Simulation summary

compound & symmetry & functional & electron mass (along a) [m_e] & electron mass (along b) [m_e] & electron mass (normal to the ab plane) [m_e] \\
\hline
C10H14CuIS2 & C2/m & r2SCAN+rVV10 & 2.3 & 2.5 & 43 \\